DFT results

HSE06 run on Ba4 Co1 Cu1 Si6 (space group Fmm2) (remark: doubtful) finished: conventional cell volume (Z = 4) = 1221 Å³, volume per atom = 25.44 Å³
r2SCANh run on Be1 Li2 Se4 Si2 Te2 (space group Fdd2) finished: conventional cell volume = 2145 Å³, number of atoms in the cell = 88
PBEsol run on TiSn2O4 (space group P42/mbc) finished: unit-cell volume (28 atoms) = 424.5 Å³
r2SCAN run on Lu2 O7 V2 (space group C2/m) finished: unit cell volume (22 atoms) = 303.8 Å³
r2SCAN run on Al9 Ca1 Ni1 (space group P6_3/mmc) finished: cell volume = 386.8 Å³, number of atoms in the cell = 22
CHGNet 0.3.0 (machine-learned potential) run on Hf2 N2 O1 (space group C2/m) finished: volume of the conventional unit cell = 360.6 Å³, number of atoms in the cell = 30
HSE03 run on Ti3AuZn2 (space group P4mm) finished: unit cell volume = 96.05 Å³, number of formula units Z = 1
r2SCAN run on Cr2 Mo1 Si6 (space group C222) finished: unit cell volume (18 atoms) = 220.0 Å³, volume per atom = 12.22 Å³
RPBE run on cubic CsSnCl3 (space group Pm-3m) finished: volume of the conventional unit cell (Z = 1) = 189.6 Å³, volume per atom = 37.92 Å³
r2SCAN run on FeCoNi3 (space group Cmcm) finished: unit cell volume = 216.3 Å³, number of formula units Z = 4
r2SCAN run on BaIrF6 (space group R-3) finished: unit cell volume (hexagonal axes) = 343.4 Å³, number of formula units Z = 3
LDA run on PbTiO3 (space group Amm2) finished: unit cell volume = 119.8 Å³, number of atoms in the cell = 10